| formula | space group | theory | result |
|---|---|---|---|
| DyNiSb2 | P4/nmm | DFT-r2SCAN | conventional cell volume 180.0 Å³; number of formula units Z 2 |
| Cs2Cu2ZrSe4 | C222 | r²SCAN+rVV10 | unit cell volume (Z = 2) 504.7 Å³ |
| Ba8RhIn2 | C2/m | DFT-r2SCAN | unit cell volume (Z = 2) 1128 Å³ |
| TiMoN2 | P6_3/mmc | DFT-r2SCAN | volume of the unit cell 78.48 Å³; number of atoms in the cell 8 |
| Ta6AlGe | Pm-3 | DFT-PBEsol | conventional cell volume 135.2 Å³; number of atoms in the cell 8 |
| WCrN2 | P63/mmc | DFT-PBE | unit cell volume (8 atoms) 74.92 Å³ |
| FrCs8 | I4/mmm | DFT-r2SCAN | unit cell volume 2213 Å³; number of formula units Z 2 |
| As2Se3 | R-3m | r²SCAN+rVV10 | unit cell volume (hexagonal axes, Z = 3) 346.4 Å³; volume per atom 23.09 Å³ |
| WNi2Cu | P4/mmm | MACE-MPA-0 (machine-learned potential) | cell volume V (4 atoms) 50.29 Å³ |
| Sc4SbAs3O12 | R3m | DFT-HSE06 | conventional cell volume (hexagonal axes, 60 atoms) 878.1 Å³ |
| Mo4Te3 | Cccm | r²SCAN+rVV10 | cell volume 1290 Å³; number of atoms in the cell 56 |
| HfMo5CN5 | P3m1 | PET-MAD-S 1.6 (machine-learned potential) | unit cell volume (Z = 1) 125.0 Å³; volume per atom 10.42 Å³ |
| Bi2Se2S | Pnma | HSE06+D3 | volume of the unit cell 508.0 Å³; number of atoms in the cell 20 |
| PbHg4S3Se2 | C2/m | DFT-PBEsol | volume of the conventional unit cell (Z = 2) 444.3 Å³; volume per atom 22.21 Å³ |
| MnCo3Al4 | P4/mmm | PET-OMat-S (machine-learned potential) | volume of the conventional unit cell 95.53 Å³; number of formula units Z 1; volume per atom 11.94 Å³ |
| In2I2Br | P1 | r²SCAN+rVV10 | unit cell volume (Z = 2) 401.4 Å³; volume per atom 40.14 Å³ |